Calculated properties

## Sr3RhZn (Pmmn)
DFT (r2SCAN) results
plasma frequency: 3.10 eV
rms Fermi velocity: 4.55 ×10⁵ m/s
resistivity times mean free path: 24.6 ×10⁻¹⁶ Ω m²
lowest plasma frequency: 2.45 eV
highest plasma frequency: 3.69 eV
resistivity times mean free path along best axis: 19.8 ×10⁻¹⁶ Ω m²

## N1 Ta1 Ti3 (Pm-3m)
MACE-MPA-0 (machine-learned potential) results
lowest optical phonon at the zone centre (negative if imaginary): 97.88 cm⁻¹